BiNbO4 in P-1, N on O's site, site 2i at 0.42 0.45 0.23 by r2SCAN with HSE06 band edges → zero-phonon energy for electron capture at a centre of charge 0 2.86 eV, Franck-Condon shift dFC for capture of an electron by a center of charge 0 0.85 eV, mean energy of the phonons coupled to electron capture by a center of charge 0 56 meV, lower bound on the Huang–Rhys factor S for electron capture in charge state 0 15.3, classical barrier for nonradiative electron capture in the 0 charge state 1.19 eV, peak emission energy Eem for electron capture at charge 0 (if radiative) 2.01 eV